Computed values

r²SCAN+rVV10 run on rhombohedral Bi6MnSe10 (bismuth manganese selenide) in #166 (remark: without LO-TO splitting) finished: top zone-centre optical mode = 187 cm^-1